Simulation summary

strontium copper tellurate (Sr₂CuTeO₆) (I4/m, #87), neutral O vacancy defect, 8h position, fractional coordinates 0.2, 0.3, 0, under oxygen-rich conditions
functional: r²SCAN
ΔE_f: 3.12 eV

Ca₂Cu₄ZnGe₃ (P4̄m2, #115), neutral Zn antisite on the Cu site (site 2 of 3), 30-atom cell, chemical potentials of the pure elements
functional: LDA
remark: doubtful: it includes the strain energy of another functional's geometry
ΔE_f: -0.14 eV

potassium nitrite (KNO₂) (Cm, #8), neutral N vacancy defect, N-rich conditions
functional: r²SCAN
ΔE_f: 1.32 eV

ordered InAs₀.₅Sb₀.₅ (P1, #1), neutral Sb vacancy defect (site 2 of 2), 32-atom cell, chemical potentials of the pure elements
functional: r²SCAN
ΔE_f: 2.58 eV

Ca2LuSbO6 (R-3), neutral Ca vacancy, 40-atom cell, from the pure elements
functional: PBEsol
ΔE_f: 9.01 eV

Lu2Ru2O7 (Fd-3m), neutral O vacancy, site 48f at 0.41 0.12 0.12, O-rich
functional: r²SCAN
ΔE_f: 3.88 eV

Cu₅Ge (Cmmm, #65), neutral Cu antisite on the Ge site, Ge-rich case, periodic cell with 36 atoms
functional: AM05
remark: doubtful: it includes the strain energy of another functional's geometry
ΔE_f: 0.26 eV

TaW₃S₅Se₃ (Pm, #6), neutral W vacancy defect (next to 2 S and 4 Se), 24-atom cell, chemical potentials of the pure elements
functional: HSE06+D3(BJ)
remark: doubtful: it includes the strain energy of another functional's geometry
ΔE_f: 4.44 eV

Ba₄Bi₂S (C2/m, #12), neutral S vacancy defect, 28-atom cell, chemical potentials of the pure elements
functional: PBEsol+D3(BJ)
remark: doubtful: it includes the strain energy of another functional's geometry
ΔE_f: 4.60 eV

Ti₂PtNiAl₂ (P6̄m2, #187), neutral Al antisite on the Pt site, 36-atom cell, chemical potentials of the pure elements
functional: HSE06
remark: doubtful: it includes the strain energy of another functional's geometry
ΔE_f: 1.96 eV

Sc₄CNSe₂ (P2/m, #10), neutral C vacancy defect, 32-atom cell, chemical potentials of the pure elements
functional: PBEsol
ΔE_f: 1.91 eV

TaWV2S8 (P-6m2), neutral S vacancy (site 4 of 4), 36-atom cell, from the pure elements
functional: optPBE-vdW
remark: doubtful: it includes the strain energy of another functional's geometry
ΔE_f: 3.46 eV

InPS₄ (I4̄, #82), neutral S vacancy defect, S-rich conditions
functional: r²SCAN
ΔE_f: 1.47 eV